## hexagonal RaMo3Se3 [P63/m]
r²SCAN+rVV10 results
cell volume: 322.8 Å³
number of formula units Z: 2
volume per atom: 23.06 Å³

## monoclinic Lu2Pb2O7 [C2/m]
SevenNet-l3i5 (machine-learned potential) results
cell volume: 373.8 Å³
number of atoms in the cell: 22
volume per atom: 16.99 Å³